First-principles data

Crystal  Functional  Energy of the most favorable exchange with the second layer [eV]  Offset of OH above the linear scaling relation [eV]  Overpotential for oxygen electroreduction [V]  Dissolution potential U_diss [V]
Au(111)  Ours   (PBE)  0.00  0.13  0.749  1.50